- ZnBaSiO₄ (space group P6₃), hole carriers: r2SCAN + spin-orbit coupling (remark: The holes are so heavy that they may hop rather than move in bands, which the calculation assumes) Seebeck coefficient at 300 K (doping 1e+18 per cm³) 741 μV/K, Seebeck coefficient at 300 K (doping 1e+19 per cm³) 543 μV/K, Seebeck coefficient at 300 K (doping 1e+20 per cm³) 346 μV/K, Seebeck coefficient at 300 K (doping 1e+21 per cm³) 161 μV/K